Computed values

Calculations on BaNiO3 (P63cm) with HSE06 yield a calculated band gap of 3.27 eV.
Calculations on Ba5Nb4O15 (P-3m1) with HSE06 yield a calculated band gap of 4.26 eV. Experimentally, it has a band gap of 3.85 eV (layered perovskite).
With HSE06, we obtain for Pb3CdSe4 (R-3m) a calculated band gap of 0.89 eV.
With optB88-vdW, we obtain for wolframite indium tantalate (P2/c) ((001) biaxial strain, ε = +1%) a calculated band gap of 3.62 eV.
Calculations on NpS2 (P-3m1) with r²SCAN+rVV10 yield a calculated band gap of 1.03 eV.
With r2SCAN, we obtain for K4OCl2 (I4/mmm) a calculated band gap of 1.32 eV.
Calculations on Gd(NO3)3 (P21/c) with r²SCAN+rVV10 yield a calculated band gap of 3.85 eV.
With HSE06, we obtain for NaBaPdF6 (C2) a calculated band gap of 2.91 eV.
With r²SCAN+U, we obtain for Cu3Fe8GeO16 (P-4m2) a calculated band gap of 0.00 eV.
With r2SCAN, we obtain for Y3Ru2Ge4 (C2/m) a calculated band gap of 0.00 eV.
With r2SCAN, we obtain for Y2MnAl4Ge2 (I4/mmm) a calculated band gap of 0.00 eV.
With r2SCAN, we obtain for BaMg8Ag4 (I4/mmm) a calculated band gap of 0.00 eV.
With GW (G₀W₀@r²SCAN), we obtain for lithium calcium silicate (I-42m) a calculated band gap of 8.62 eV.
Calculations on KBiVCl6 (P-31c) with r²SCAN+U+rVV10 yield a calculated band gap of 2.46 eV.
With r²SCAN+D3(BJ), we obtain for Sn2S3Te (Pm) a calculated band gap of 0.15 eV.
Calculations on TlGaF6 (R-3) with QSGW yield a calculated band gap of 8.26 eV.
Calculations on Ba2InSbTe5 (Pnma) with r²SCAN+rVV10 yield a calculated band gap of 0.94 eV.
Calculations on Li2FeScSi4O12 (C2) with r²SCAN+U yield a calculated band gap of 3.22 eV.
With HSE06, we obtain for the (110) surface of V3W (Fm-3m) (6.4 Å film) a calculated band gap of 0.00 eV.
With HSE06, we obtain for InSbSeS2 (Pnma) a calculated band gap of 2.04 eV.
With HSE06, we obtain for Mo2Sb3 (R-3c) a calculated band gap of 0.00 eV.
Calculations on CZTS (I-42m) (+3% axial strain in the [100] direction) with LDA yield a calculated band gap of 0.00 eV.
With r2SCAN, we obtain for LuRhAu2 (P4/mmm) a calculated band gap of 0.00 eV.
With HSE06, we obtain for Na3ThBr7 (Cm) a calculated band gap of 4.91 eV.